Simulation summary

| Crystal | Symmetry | Method | Remark | Result |
|---|---|---|---|---|
| orthorhombic ordered Ge0.5Si0.5 | Pmma, #51 | r²SCAN | - | elastic constant (C44) 75.2 GPa; elastic constant (C55) 75.3 GPa; elastic constant (C66) 47.6 GPa |
| AuAsO2 | C2 | r²SCAN+rVV10 | - | elastic constant (C46) 2.6 GPa |
| orthorhombic LaAg5Te4 | Immm, #71 | r²SCAN+rVV10 | elastically unstable | elastic constant (C44) 6.5 GPa; elastic constant (C55) 0.8 GPa; elastic constant (C66) -6.8 GPa |
| triclinic Sr11Ru10O33 | P-1, #2 | r²SCAN | - | elastic constant (C44) 74.7 GPa; elastic constant (C55) 87.7 GPa; elastic constant (C66) 70.1 GPa; elastic constant (C14) 6.8 GPa; elastic constant (C15) -13.1 GPa; elastic constant (C16) -1.4 GPa |
| trigonal KFeTeO6 | P312, #149 | r²SCAN+U | - | elastic constant (C11) 173 GPa; elastic constant (C12) 72.0 GPa; elastic constant (C13) 21.5 GPa; elastic constant (C33) 51.4 GPa; elastic constant (C44) 16.3 GPa; elastic constant (C15) 6.5 GPa |
| Y6TeO12 | R-3 | r²SCAN | - | elastic constant (C11) 251 GPa; elastic constant (C12) 118 GPa; elastic constant (C13) 95.6 GPa; elastic constant (C33) 266 GPa; elastic constant (C44) 81.5 GPa; elastic constant (C14) -5.2 GPa |
| CaYIr | C2/m | r²SCAN | - | elastic constant (C44) 32.8 GPa; elastic constant (C55) 26.5 GPa; elastic constant (C66) 29.7 GPa; elastic constant (C15) 6.9 GPa; elastic constant (C25) 2.9 GPa; elastic constant (C35) 15.4 GPa |
| LiCeO2 | P21/c | r²SCAN+U | - | elastic constant (C44) 39.3 GPa; elastic constant (C55) 57.7 GPa; elastic constant (C66) 65.3 GPa; elastic constant (C15) 27.5 GPa; elastic constant (C25) -7.7 GPa; elastic constant (C35) -13.7 GPa |
| cubic MgCoIrAl | F-43m, #216 | r²SCAN | - | elastic constant (C11) 243 GPa; elastic constant (C12) 102 GPa; elastic constant (C44) 115 GPa |
| TiSnS4 | P2/m | r²SCAN+rVV10 | - | elastic constant (C46) 2.0 GPa |
| SrCuZn2 | R3m | r²SCAN | - | elastic constant (C11) 124 GPa; elastic constant (C12) 45.0 GPa; elastic constant (C13) 16.3 GPa; elastic constant (C33) 84.0 GPa; elastic constant (C44) 9.6 GPa; elastic constant (C14) 2.4 GPa |
| triclinic C12H8O14Sr2 | P-1, #2 | r²SCAN+rVV10 | - | elastic constant (C11) 56.9 GPa; elastic constant (C12) 9.0 GPa; elastic constant (C13) 12.8 GPa; elastic constant (C22) 46.2 GPa; elastic constant (C23) 34.0 GPa; elastic constant (C33) 149 GPa |
| tetragonal Sr2Cu3GaGe4 | P-4m2, #115 | r²SCAN | - | elastic constant (C11) 119 GPa; elastic constant (C12) 40.6 GPa; elastic constant (C13) 62.6 GPa; elastic constant (C33) 119 GPa; elastic constant (C44) 40.9 GPa; elastic constant (C66) 40.6 GPa |
| tavorite LiFe(SO4)F | P-1, #2 | r²SCAN+U | - | elastic constant (C24) 9.8 GPa; elastic constant (C25) -2.4 GPa; elastic constant (C26) -12.4 GPa; elastic constant (C34) -3.9 GPa; elastic constant (C35) -6.2 GPa; elastic constant (C36) -4.6 GPa |
| ScTi2O5 | Cc | r²SCAN+U | - | elastic constant (C46) 3.2 GPa |
| rhombohedral SiP | R-3m, #166 | r²SCAN+rVV10 | - | elastic constant (C11) 182 GPa; elastic constant (C12) 35.0 GPa; elastic constant (C13) 9.1 GPa; elastic constant (C33) 35.2 GPa; elastic constant (C44) 13.5 GPa; elastic constant (C14) 0.0 GPa |
| monoclinic LaYAu4 | C2/m, #12 | r²SCAN | - | elastic constant (C44) 36.4 GPa; elastic constant (C55) 28.0 GPa; elastic constant (C66) 35.8 GPa; elastic constant (C15) 19.7 GPa; elastic constant (C25) -18.4 GPa; elastic constant (C35) -7.5 GPa |
| rhombohedral BaZr(BO3)2 | R-3, #148 | r²SCAN | - | elastic constant (C15) -12.4 GPa |
| monoclinic MnP3O9 | Cc, #9 | r²SCAN+U | - | elastic constant (C46) -23.2 GPa |
| monoclinic CuAsO4 | C2/m, #12 | r²SCAN+rVV10 | - | elastic constant (C46) -1.6 GPa |
| monoclinic NiGa2VO6 | C2/c, #15 | r²SCAN+U | - | elastic constant (C11) 275 GPa; elastic constant (C12) 120 GPa; elastic constant (C13) 118 GPa; elastic constant (C22) 259 GPa; elastic constant (C23) 133 GPa; elastic constant (C33) 322 GPa |
| orthorhombic GaSiF5 | Immm, #71 | r²SCAN | elastically unstable | elastic constant (C11) 134 GPa; elastic constant (C12) 27.4 GPa; elastic constant (C13) 5.7 GPa; elastic constant (C22) 54.3 GPa; elastic constant (C23) 22.6 GPa; elastic constant (C33) 73.8 GPa |
| NbCo2B4 | Immm | r²SCAN | - | elastic constant (C11) 581 GPa; elastic constant (C12) 170 GPa; elastic constant (C13) 154 GPa; elastic constant (C22) 529 GPa; elastic constant (C23) 167 GPa; elastic constant (C33) 654 GPa |
| monoclinic Ti2CoGe2 | C2/m, #12 | r²SCAN | - | elastic constant (C11) 264 GPa; elastic constant (C12) 124 GPa; elastic constant (C13) 94.2 GPa; elastic constant (C22) 227 GPa; elastic constant (C23) 125 GPa; elastic constant (C33) 238 GPa |
| monoclinic Cu2MnSnTe2Se2 | C2, #5 | r²SCAN+rVV10 | - | elastic constant (C11) 82.4 GPa; elastic constant (C12) 47.4 GPa; elastic constant (C13) 39.6 GPa; elastic constant (C22) 71.9 GPa; elastic constant (C23) 50.0 GPa; elastic constant (C33) 82.6 GPa |
| rhombohedral Sr6ScAl(BO3)6 | R-3, #148 | r²SCAN | - | elastic constant (C15) 10.7 GPa |
| monoclinic Sc8CuGa2 | C2/m, #12 | r²SCAN | - | elastic constant (C11) 96.2 GPa; elastic constant (C12) 51.0 GPa; elastic constant (C13) 44.1 GPa; elastic constant (C22) 122 GPa; elastic constant (C23) 52.5 GPa; elastic constant (C33) 104 GPa |
| rhombohedral MnGeSe3 | R-3, #148 | r²SCAN+rVV10 | - | elastic constant (C11) 100 GPa; elastic constant (C12) 40.9 GPa; elastic constant (C13) 16.6 GPa; elastic constant (C33) 35.9 GPa; elastic constant (C44) 5.4 GPa; elastic constant (C14) 1.2 GPa |
| monoclinic ZnMoO4 | P21/c, #14 | r²SCAN | - | elastic constant (C46) -1.3 GPa |
| Sr6BiAl(BO3)6 | R-3 | r²SCAN | - | elastic constant (C15) 5.6 GPa |
| tetragonal MnNiIr2 | I-4m2, #119 | r²SCAN | - | elastic constant (C11) 343 GPa; elastic constant (C12) 223 GPa; elastic constant (C13) 183 GPa; elastic constant (C33) 419 GPa; elastic constant (C44) 152 GPa; elastic constant (C66) 186 GPa |
| Ba8Cr3N8 | C2/m | r²SCAN | - | elastic constant (C11) 73.9 GPa; elastic constant (C12) 38.0 GPa; elastic constant (C13) 21.4 GPa; elastic constant (C22) 101 GPa; elastic constant (C23) 39.2 GPa; elastic constant (C33) 77.6 GPa |